First-principles data

| Compound | Symmetry | Method | Result |
|---|---|---|---|
| V<sub>6</sub>SrO<sub>11</sub> | P6<sub>3</sub>/mmc | DFT-r2SCAN | magnetisation 0.62 T; spin polarisation at Fermi level 100 % |
| Pd<sub>2</sub>LaO<sub>4</sub> | I4<sub>1</sub>/a | DFT-r2SCAN | magnetisation 0.060 T; spin polarisation at Fermi level -27 % |
| PtPdCo<sub>2</sub>Si<sub>2</sub> | P4mm | DFT-r2SCAN | magnetisation 0.079 T; spin polarisation at Fermi level -34 % |
| PtK<sub>2</sub>FrO<sub>2</sub> | Pnnm | DFT-r2SCAN | magnetisation 0.077 T |
| caesium gadolinium sulfate (CsGd(SO<sub>4</sub>)<sub>2</sub>) | R32 | DFT-r2SCAN | magnetisation 0.40 T |
| ScAl | Pbcm | DFT-r2SCAN | magnetisation 0.067 T; spin polarisation at Fermi level 14 % |